DFT results

Task: estimate the r²SCAN + SOC result for conduction-band electrons in Ge₃Te₂Se (Pmmn, No. 59) (remark: The undoped crystal's own electrons and holes change the coefficient by 10 μV/K or more up to 10¹⁸ per cm³ at 300 K, up to 10¹⁹ at 600 K and up to 10²⁰ at 900 K, and the second set's often at heavier doping and lower temperature too. Those values, of which some even have their sign reversed, hang on the gap, and on giving electrons and holes the same relaxation time. r2SCAN usually makes a gap too narrow. HSE06 gives these bands a gap of 0.44 eV).
Answer: Seebeck coefficient α for a doping density of 1e+19/cm³ at 600 K -274 μV K⁻¹, Seebeck coefficient α for a doping density of 1e+20/cm³ at 600 K -267 μV K⁻¹ and Seebeck coefficient α for a doping density of 1e+21/cm³ at 600 K -127 μV K⁻¹

Task: estimate the PET-OMAD-S (machine-learned potential) result for In2Ga2P3Bi (Cmm2).
Answer: minimum optical phonon frequency ω_min at the Γ point (imaginary modes negative) 41.93 cm-1, orientation-averaged phonon thermal conductivity at room temperature 8.446 W/(m K) and lattice thermal conductivity (κxx + κyy + κzz)/3 at room temperature with one isotope per element 8.517 W/(m K)